Computed values

At the PBEsol+DMFT level, intermetallic Mg$_{3}$Ni$_{2}$PdGa$_{3}$ in P$\bar{6}$ shows a coefficient of the T-linear term in the electronic heat capacity of 9.657 mJ/(mol K²). According to PBEsol+DMFT, V3CuN in Pm-3m (on the lattice of Co3CuN) has a coefficient of the T-linear term in the electronic heat capacity of 15.500 mJ/(mol K²).